* triclinic Cu4 O5 V1 (No. 1): DFT-r2SCAN volume of the unit cell (Z = 1) 118.9 Å³
* K2AgIrCl6 (P-3m1): SOGGA11 unit cell volume (10 atoms) 336.9 Å³
* tetragonal Ba1 O7 Pr2 Sc2 (No. 136): r2SCAN+rVV10 cell volume (48 atoms) 685.9 Å³
* monoclinic Br1 Cl2 I1 (No. 8): r2SCAN+D4 conventional cell volume 257.0 Å³, number of formula units Z 2, volume per atom 32.13 Å³